Cs2TlRh3F12 (R-3m) by r²SCAN shifted to the HSE06 gap → static refractive index n(0) 1.75, optical dielectric constant 3.08, index of refraction n for 589 nm light 1.81, static electronic birefringence 0.051, birefringence Δn at 589 nm 0.094, Abbe no. 15
GaScY₂ (#123) by DFT (r2SCAN) → Re εr at 633 nm wavelength 3.0, ε2 at 633 nm 17
Na2PaCl6 (P42/mnm) by hybrid DFT (HSE06) → theoretical band gap 3.46 eV
Ca₅SrO₆ (#12), F on the O site (F_{O}), site 8j at 0.24 0.33 0.75, in the growth that favours it most by r²SCAN with HSE06 band edges → E_f(q = +1, EF = E_VBM) -3.39 eV, E_f(q = 0, EF = E_VBM) 1.77 eV
alpha-W₂GdKO₈, at 300 K by DFT (r2SCAN) → median phonon mean free path for heat conduction 7.3 nm, median group velocity of heat-carrying phonons 2.4 km/s, median τph (heat carriers) 3.0 ps
Ba2AuP (R-3m) by DFT (PBEsol) → elastic constant C33 34.68 GPa, elastic constant C44 22.32 GPa, νH 0.287, vL (polycrystal) 2.886 km/s, shear sound speed (polycrystalline) 1.579 km/s, θD from elastic constants 160.3 K
TiNb6In (Pm-3) by DFT (r2SCAN) → electronic DOS in a window of about ±0.2 eV centered on the Fermi energy 1.176 states/eV per atom
LuSi (#63) by DFT (r2SCAN) → mean Bader basin volume V_Bader of Lu 15.6 Å^3, mean Bader basin volume V_Bader of Si 24.0 Å^3